With AM05, we obtain for chalcopyrite CuInSe2 a volume of the unit cell (Z = 4) of 399.3 Å³.
With SevenNet-l3i5 (machine-learned potential), we obtain for trigonal In3BN2P2 (space group P3m1) a volume of the unit cell (8 atoms) of 138.3 Å³.